Compound & Symmetry & Functional & Remark & Net magnetic moment [μB/formula unit] \\
\hline
TiWB₂ & Amm2 & r²SCAN & - & 0.00 \\
LaMnC & P4₂/mmc & GGA-PBE & - & 0.00 \\
CoSn(SO4)2 & P-1 & r2SCAN+U & - & 0.00 \\
V3S4 & C2/m & SOGGA & not the ground state & 1.96 \\